At the r2SCAN level, an aluminum-on-gallium substitution (site 1 of 3) in Sr₂Ir₃PtGa₄ [P4̄m2] (on 1 of 16 sublattice sites) shows a ΔE_sub of -0.37 eV.
According to r2SCAN+rVV10, the Pm3̄m Pd₃Sn(111)/Fm3̄m SrTe(100) interface (remark: this method failed a lab check: work of separation) has a work of separation (WoS) of 1.01 J/m2.
At the r2SCAN+U level, α-quartz-type FePO4 [P3121] shows a C11 of 42.3 GPa, a C12 of 13.5 GPa, a C13 of 13.8 GPa, a C33 of 68.7 GPa, a C44 of 23.1 GPa and a C14 of 5.3 GPa.
According to r2SCAN, the (0001) surface of MoP [P-6m2] (ending in Mo over P) has an electron work function of 4.13 eV.
At the PBEsol level, Nb₄Ru₅Ni [C2/m] shows an average volume per atom of 14.8 Å³/atom.
According to r2SCAN+SOC, holes in ThNiSn [F-43m] (remark: The undoped crystal's own electrons and holes change the coefficient by 10 μV/K or more up to 10¹⁹ per cm³ at 300 K, up to 10²⁰ at 600 K and up to 10²⁰ at 900 K, and the second set's often at heavier doping and lower temperature too. Those values, of which some even have their sign reversed, hang on the gap, and on giving electrons and holes the same relaxation time. HSE06 gives these bands a gap of 0.20 eV) has a S (300 K, doping 1e+18 cm⁻³) of 89 uV/K, a S (300 K, doping 1e+19 cm⁻³) of 243 uV/K, a S (300 K, doping 1e+20 cm⁻³) of 123 uV/K and a S (300 K, doping 1e+21 cm⁻³) of 53 uV/K.
At the r2SCAN+rVV10 level, Y₂(CO₃)₂(C₂O₄)·2H₂O [Cmcm] shows a 2p-projected electron count per O site in the occupied bands of 4.8 and a band center ε_2p − E_VBM of occupied O states of -2.98 eV.
According to r2SCAN, Y8CSe3S3 [R-3m] has a CIELAB lightness L* of 68, a CIE a* of 15, a CIE 1976 b* coordinate of 14 and a C* value in CIELAB color space of 21.